Formula & Method & Cell volume V [Å³] & Number of atoms in the cell \\
\hline
A15 niobium metal & MACE-MPA-0 (machine-learned potential) & 150.2 & 8 \\